Calculated properties

When In$_{4}$AlSb$_{3}$P$_{2}$ (space group Cm) is calculated with PET-OMAD-S (machine-learned potential), the volume of the unit cell (20 atoms) is 588.0 Å³ and the volume per atom is 29.40 Å³.
When CoNi4Si10 (space group I4/m) is calculated with r2SCAN meta-GGA, the cell volume V (30 atoms) is 383.4 Å³.